First-principles data

Ti6Co2NiPd3 [Cmmm, No. 65]
functional: DFT (r2SCAN)
average distance d_avg from Ni to the 12 nearest atoms: 2.650 Å